The Dy$_\text{Sr}$ defect in double perovskite Sr$_2$DyNbO$_6$ was studied in r2SCAN with HSE06 band edges (remark: further charges may be stable), where its spectral width of the emission at room temperature (h⁺ capture, initial q = 0) equals 0.66 eV.